DFT results

Ca2YNi9 (R-3m) by r2SCAN => total magnetic moment 2.50 μB per formula unit
calcium copper palladium oxide (Ca3Cu12PdO16) (Fmm2, #42) by HSE06 => net moment 0.00 μB/formula unit
intermetallic CoIr4Ga3 (I4/mmm, #139) by r2SCAN => net moment 2.5 μB/formula unit
Ca3CTe (Pm-3m, #221) by HSE06 => net moment 0.00 μB/formula unit
rhodium gallium telluride (Rh2GaTe) (P4/nmm, #129) by PBE => magnetic moment 0.00 μB/formula unit
Y4CS3 (Cmmm, #65) by r2SCAN+rVV10 => net magnetic moment 0.00 μB/formula unit
cadmium beryllium oxide (Cd2BeO3) (Cmc2_1, #36) by HSE06 => total magnetic moment 0.00 μB per formula unit
LiMgB15C3N12 (R-3, #148) by r2SCAN => total magnetic moment per formula unit 0.00 Bohr magnetons
LaCrCl2F4 (I4/mmm) by r2SCAN+rVV10 (remark: another spin order may be lower) => total spin moment 3.00 μB/formula unit
Cd(NO3)Br (P1) by r2SCAN+rVV10 => net moment per formula unit 0.00 μB
Ir2AsPO8 (Imm2, #44) by rMS-RPBEl => net moment per formula unit 0.20 μB
BaGeN2 (Cmce) by r2SCAN => total magnetic moment per formula unit 0.00 μB